Simulation summary

r2SCAN meta-GGA gives LaCuF6 in R-3 a hydrostatic pressure coefficient of the energy gap of -15.6 meV/GPa, a theoretical volume deformation potential of the band gap aV of 0.32 eV, a theoretical dE_g^dir/d ln V of 0.33 eV, a logarithmic derivative of the magnetic moment with respect to volume of -0.03 and a B of 20.7 GPa.